Computed values

Q: What does r²SCAN with spin–orbit coupling give for electrons in NaBe$_{4}$SbO$_{7}$ (P6$_{3}$mc)?
A: The thermopower S with 1e+18 carriers/cm³ at 900 K is -642 μV K⁻¹, the thermopower S with 1e+19 carriers/cm³ at 900 K is -445 μV K⁻¹, the thermopower S with 1e+20 carriers/cm³ at 900 K is -255 μV K⁻¹ and the thermopower S with 1e+21 carriers/cm³ at 900 K is -92 μV K⁻¹.

Q: What does r²SCAN with spin–orbit coupling give for electrons in SbAsTe$_{3}$ (C2/m) (remark: The undoped crystal's own electrons and holes change the coefficient by 10 μV/K or more up to 10¹⁸ per cm³ at 300 K, up to 10¹⁹ at 600 K and up to 10²⁰ at 900 K, and the second set's often at heavier doping and lower temperature too. Those values hang on the gap, and on giving electrons and holes the same relaxation time. r2SCAN usually makes a gap too narrow. HSE06 gives these bands a gap of 0.35 eV)?
A: The thermopower S with 1e+18 carriers/cm³ at 900 K is -68 μV K⁻¹, the thermopower S with 1e+19 carriers/cm³ at 900 K is -97 μV K⁻¹, the thermopower S with 1e+20 carriers/cm³ at 900 K is -186 μV K⁻¹ and the thermopower S with 1e+21 carriers/cm³ at 900 K is -82 μV K⁻¹.

Q: What does HSE06 with spin–orbit coupling give for electrons in Li$_{4}$Sr$_{3}$Si$_{2}$N$_{6}$ (C2/m)?
A: The thermopower S with 1e+18 carriers/cm³ at 900 K is -642 μV K⁻¹, the thermopower S with 1e+19 carriers/cm³ at 900 K is -444 μV K⁻¹, the thermopower S with 1e+20 carriers/cm³ at 900 K is -250 μV K⁻¹ and the thermopower S with 1e+21 carriers/cm³ at 900 K is -87 μV K⁻¹.

Q: What does HSE06 with spin–orbit coupling give for electrons in In$_{2}$SeS$_{2}$ (P$\bar{3}$m1)?
A: The thermopower S with 1e+18 carriers/cm³ at 900 K is -520 μV K⁻¹, the thermopower S with 1e+19 carriers/cm³ at 900 K is -375 μV K⁻¹, the thermopower S with 1e+20 carriers/cm³ at 900 K is -189 μV K⁻¹ and the thermopower S with 1e+21 carriers/cm³ at 900 K is -61 μV K⁻¹.

Task: estimate the r²SCAN with spin–orbit coupling result for electrons in Ca$_{2}$Ga$_{2}$SiO$_{6}$(OH)$_{2}$ (I$\bar{4}$2m).
Answer: thermopower S with 1e+18 carriers/cm³ at 900 K -538 μV K⁻¹, thermopower S with 1e+19 carriers/cm³ at 900 K -342 μV K⁻¹ and thermopower S with 1e+20 carriers/cm³ at 900 K -159 μV K⁻¹

Q: What does r²SCAN with spin–orbit coupling give for holes in α-Bi$_{2}$Ti$_{4}$O$_{11}$?
A: The thermopower S with 1e+18 carriers/cm³ at 900 K is 749 μV K⁻¹, the thermopower S with 1e+19 carriers/cm³ at 900 K is 551 μV K⁻¹, the thermopower S with 1e+20 carriers/cm³ at 900 K is 353 μV K⁻¹ and the thermopower S with 1e+21 carriers/cm³ at 900 K is 163 μV K⁻¹.

Task: estimate the r²SCAN with spin–orbit coupling result for electrons in ZnTiO3 (R-3c).
Answer: thermopower S with 1e+18 carriers/cm³ at 900 K -827 μV K⁻¹, thermopower S with 1e+19 carriers/cm³ at 900 K -628 μV K⁻¹, thermopower S with 1e+20 carriers/cm³ at 900 K -430 μV K⁻¹ and thermopower S with 1e+21 carriers/cm³ at 900 K -233 μV K⁻¹

Q: What does HSE06 with spin–orbit coupling give for electrons in Ti$_{2}$ReB$_{2}$ (P4/mbm)?
A: The thermopower S with 1e+18 carriers/cm³ at 900 K is 16 μV K⁻¹, the thermopower S with 1e+19 carriers/cm³ at 900 K is 16 μV K⁻¹, the thermopower S with 1e+20 carriers/cm³ at 900 K is 16 μV K⁻¹ and the thermopower S with 1e+21 carriers/cm³ at 900 K is 14 μV K⁻¹.

Task: estimate the r²SCAN with spin–orbit coupling result for electrons in beta-K2Te2 (P63/mmc) (remark: The undoped crystal's own electrons and holes change the coefficient by 10 μV/K or more up to 10¹⁸ per cm³ at 900 K, and the second set's often at heavier doping and lower temperature too. Those values hang on the gap, and on giving electrons and holes the same relaxation time. r2SCAN usually makes a gap too narrow. HSE06 gives these bands a gap of 1.19 eV).
Answer: thermopower S with 1e+18 carriers/cm³ at 900 K -384 μV K⁻¹, thermopower S with 1e+19 carriers/cm³ at 900 K -350 μV K⁻¹ and thermopower S with 1e+20 carriers/cm³ at 900 K -172 μV K⁻¹

Task: estimate the r²SCAN with spin–orbit coupling result for holes in RuSe2 (Pa-3) (remark: The undoped crystal's own electrons and holes change the coefficient by 10 μV/K or more up to 10¹⁹ per cm³ at 600 K and up to 10²⁰ at 900 K, and the second set's often at heavier doping and lower temperature too. Those values, of which some even have their sign reversed, hang on the gap, and on giving electrons and holes the same relaxation time. r2SCAN usually makes a gap too narrow. HSE06 gives these bands a gap of 1.24 eV).
Answer: thermopower S with 1e+18 carriers/cm³ at 900 K -201 μV K⁻¹, thermopower S with 1e+19 carriers/cm³ at 900 K -160 μV K⁻¹, thermopower S with 1e+20 carriers/cm³ at 900 K 343 μV K⁻¹ and thermopower S with 1e+21 carriers/cm³ at 900 K 306 μV K⁻¹

Task: estimate the HSE06 with spin–orbit coupling result for holes in B-V$_{2}$O$_{5}$.
Answer: thermopower S with 1e+18 carriers/cm³ at 900 K 803 μV K⁻¹, thermopower S with 1e+19 carriers/cm³ at 900 K 605 μV K⁻¹, thermopower S with 1e+20 carriers/cm³ at 900 K 409 μV K⁻¹ and thermopower S with 1e+21 carriers/cm³ at 900 K 226 μV K⁻¹

Q: What does HSE06 with spin–orbit coupling give for electrons in BaSr$_{2}$AlO$_{4}$F (I4/mcm)?
A: The thermopower S with 1e+18 carriers/cm³ at 900 K is -678 μV K⁻¹, the thermopower S with 1e+19 carriers/cm³ at 900 K is -481 μV K⁻¹, the thermopower S with 1e+20 carriers/cm³ at 900 K is -290 μV K⁻¹ and the thermopower S with 1e+21 carriers/cm³ at 900 K is -119 μV K⁻¹.

Task: estimate the r²SCAN with spin–orbit coupling result for holes in Ru2VGa (Fm-3m) (remark: The undoped crystal's own electrons and holes change the coefficient by 10 μV/K or more up to 10²¹ per cm³ at 300 K, up to 10²¹ at 600 K and up to 10²¹ at 900 K, and the second set's often at heavier doping and lower temperature too. Those values hang on the overlap, and on giving electrons and holes the same relaxation time. HSE06 gives these bands no gap).
Answer: thermopower S with 1e+18 carriers/cm³ at 900 K 5 μV K⁻¹, thermopower S with 1e+19 carriers/cm³ at 900 K 5 μV K⁻¹, thermopower S with 1e+20 carriers/cm³ at 900 K 6 μV K⁻¹ and thermopower S with 1e+21 carriers/cm³ at 900 K 17 μV K⁻¹

Task: estimate the r²SCAN with spin–orbit coupling result for electrons in Nb$_{2}$FePtSn$_{2}$ (I$\bar{4}$2d) (remark: The undoped crystal's own electrons and holes change the coefficient by 10 μV/K or more up to 10¹⁸ per cm³ at 600 K and up to 10¹⁹ at 900 K, and the second set's often at heavier doping and lower temperature too. Those values hang on the gap, and on giving electrons and holes the same relaxation time. HSE06 gives these bands a gap of 1.08 eV).
Answer: thermopower S with 1e+18 carriers/cm³ at 900 K -269 μV K⁻¹, thermopower S with 1e+19 carriers/cm³ at 900 K -362 μV K⁻¹, thermopower S with 1e+20 carriers/cm³ at 900 K -230 μV K⁻¹ and thermopower S with 1e+21 carriers/cm³ at 900 K -90 μV K⁻¹

Task: estimate the HSE06 with spin–orbit coupling result for electrons in ordered Mg$_{0.5}$Zn$_{0.5}$Se (Pmn2$_{1}$).
Answer: thermopower S with 1e+18 carriers/cm³ at 900 K -415 μV K⁻¹, thermopower S with 1e+19 carriers/cm³ at 900 K -224 μV K⁻¹ and thermopower S with 1e+20 carriers/cm³ at 900 K -79 μV K⁻¹

Task: estimate the r²SCAN with spin–orbit coupling result for holes in WMoSe3S (P-6m2) (remark: The undoped crystal's own electrons and holes change the coefficient by 10 μV/K or more up to 10¹⁸ per cm³ at 600 K and up to 10¹⁹ at 900 K, and the second set's often at heavier doping and lower temperature too. Those values, of which some even have their sign reversed, hang on the gap, and on giving electrons and holes the same relaxation time. r2SCAN usually makes a gap too narrow. HSE06 gives these bands a gap of 0.79 eV).
Answer: thermopower S with 1e+18 carriers/cm³ at 900 K -30 μV K⁻¹, thermopower S with 1e+19 carriers/cm³ at 900 K 345 μV K⁻¹, thermopower S with 1e+20 carriers/cm³ at 900 K 240 μV K⁻¹ and thermopower S with 1e+21 carriers/cm³ at 900 K 107 μV K⁻¹